DFT results

tetragonal potassium gold oxide (K4Au2O) (space group I4/mmm) was studied in r2SCAN meta-GGA, where its unit cell volume equals 448.3 Å³, its number of formula units Z equals 2 and its volume per atom equals 32.02 Å³.
rhombohedral rubidium iridium telluride (RbIrTe2) (space group R-3m) was studied in DFT (PBEsol), where its conventional cell volume (hexagonal axes) equals 342.4 Å³, its number of atoms in the cell equals 12 and its volume per atom equals 28.53 Å³.
Within MACE-MPA-0 (machine-learned potential), cubic lanthanum germanide (LaGe3) (space group Pm-3m) is found to have a volume of the conventional unit cell (Z = 1) of 88.20 Å³.
MnPdN2 (space group I-42d) was studied in r2SCAN meta-GGA, where its conventional cell volume (Z = 4) equals 177.5 Å³.